Simulation summary

wurtzite-stannite Cu₂MgSiS₄, 600 K by DFT-r2SCAN => lattice thermal conductivity κL in the a direction 2.5 W/m·K, phonon thermal conductivity along b 1.9 W/m·K, κph ∥ c 2.3 W/m·K
monoclinic NdAl₃(BO₃)₄ [C2/c, #15], 300 K by DFT-r2SCAN => κL 7.6 W/m·K, κ_lat without phonon-isotope scattering 7.8 W/m·K, lattice thermal conductivity at a grain size of 100 nm 5.7 W/m·K, lattice component of thermal diffusivity 2.9 mm²/s, volumetric heat capacity at constant volume 2.65 MJ/(m³ K), anharmonic phonon line width in % of frequency (heat-capacity-weighted average) 1.0